Simulation summary

Crystal, Symmetry, Method, Result
BeCd2Zn3Te6, "P3m1, no. 156", DFT-PBEsol, cell volume (12 atoms) 346.9 Å³
BaLaFeTiO6, F-43m, DFT-r2SCAN, cell volume (Z = 4) 497.5 Å³; volume per atom 12.44 Å³